## Ta$_2$Ru$_2$Al (space group P4/mbm)
DFT (r2SCAN) results
unit-cell volume: 164.8 Å³
number of formula units Z: 2
volume per atom: 16.48 Å³

## MnP-type IrSi
PET-MAD-S 1.6 (machine-learned potential) results
volume of the conventional unit cell (Z = 4): 115.2 Å³